Computed values

According to r²SCAN, Li2Rh (P6/mmm) has a fraction of daylight transmitted by a 10-nm-thick film of 19 %, a bandwidth of hyperbolic dispersion of 1.17 eV and an average imaginary part of the interband relative permittivity (800–2500 nm) of 12.
According to r²SCAN, CaCu2Zn (P6_3/mmc) has a fraction of daylight transmitted by a 10-nm-thick film of 58 %, a bandwidth of hyperbolic dispersion of 0.00 eV and an average imaginary part of the interband relative permittivity (800–2500 nm) of 20.
According to r²SCAN, BaPdH4 (Cmcm) has a fraction of daylight transmitted by a 10-nm-thick film of 78 %, a bandwidth of hyperbolic dispersion of 0.46 eV and an average imaginary part of the interband relative permittivity (800–2500 nm) of 11.
At the r²SCAN level, BaSrAu2In2 (P-3m1) shows a fraction of daylight transmitted by a 10-nm-thick film of 44 %, a bandwidth of hyperbolic dispersion of 0.00 eV and an average imaginary part of the interband relative permittivity (800–2500 nm) of 24.
According to r2SCAN+rVV10, Cs2CaInSb2 (Ibam) has a fraction of daylight transmitted by a 10-nm-thick film of 49 %, a bandwidth of hyperbolic dispersion of 0.40 eV and an average imaginary part of the interband relative permittivity (800–2500 nm) of 3.9.
At the r²SCAN level, Y5TeS4 (C2/m) shows a fraction of daylight transmitted by a 10-nm-thick film of 69 %, a bandwidth of hyperbolic dispersion of 0.00 eV and an average imaginary part of the interband relative permittivity (800–2500 nm) of 25.
According to r²SCAN, Sc5ZrPt6 (Immm) has a fraction of daylight transmitted by a 10-nm-thick film of 55 %, a bandwidth of hyperbolic dispersion of 0.00 eV and an average imaginary part of the interband relative permittivity (800–2500 nm) of 11.
According to r²SCAN, GdRh2In (P4/mmm) has a fraction of daylight transmitted by a 10-nm-thick film of 23 %, a bandwidth of hyperbolic dispersion of 0.00 eV and an average imaginary part of the interband relative permittivity (800–2500 nm) of 35.